Calculated properties

When Cs5FeO4 in P21/c is calculated with r²SCAN+U+rVV10, the energy above hull is 0.0 meV/atom and the density is 5.15 g/cm³.
We ran HSE06 on ordered Cd0.25Zn0.75S0.75Te0.25 in Cm and found that its calculated widest gap near the Fermi level is 1.207 eV and its calculated gap between filled and empty levels is 1.207 eV.
Measurements on Mg3(PO4)2 (farringtonite, P21/c) find a density of 2.76 g/cm³ (calculated X-ray density). We ran r2SCAN on magnesium phosphate in P-1 and found that its energy above hull is 15 meV/atom, its cohesive energy is 5.50 eV/atom and its density is 3.09 g/cm³.
We ran r²SCAN+rVV10 on an Ag3PS4(010)/Sb2Te3(0001) stack and found that its work of separation is 0.294 J/m², its shortest distance across is 2.95 Å and its interface dipole is 0.464 eV.
When Mn2FeO4 in C2/m is calculated with r²SCAN+U, the states at the Fermi level per eV per atom of its element (Mn 3d) is 0.51, the states at the Fermi level per eV per atom of its element (Fe 3d) is 0.27 and the states at the Fermi level per eV per atom of its element (O 2p) is 0.18.
When HfZrNiP in P21/m is calculated with r2SCAN, the elastic constant (C44) is 124 GPa, the elastic constant (C55) is 93.9 GPa, the elastic constant (C66) is 111 GPa, the elastic constant (C15) is -3.3 GPa, the elastic constant (C25) is 3.6 GPa and the elastic constant (C35) is -13.3 GPa.
When holes in ordered In1.5Al0.5O3 in R-3 is calculated with HSE06+SOC, the highest power factor over relaxation time (300 K) is 21 ×10¹⁰ W/(m K² s), the highest power factor over relaxation time (600 K) is 24 ×10¹⁰ W/(m K² s) and the highest power factor over relaxation time (900 K) is 25 ×10¹⁰ W/(m K² s).
We ran r²SCAN+rVV10 on SrCaMnSe3 in Cmcm and found that its gap slope with pressure is -70.9 meV/GPa, its calculated gap slope with log volume is 2.58 eV, its calculated least direct gap slope with log volume is 1.37 eV, its log moment slope with log volume is 0.07 and its hydrostatic bulk modulus is 36.4 GPa.